K3MnRe2O9 in P-3m1
functional: r2SCAN+U
density of states at the Fermi level: 0.16 per eV per atom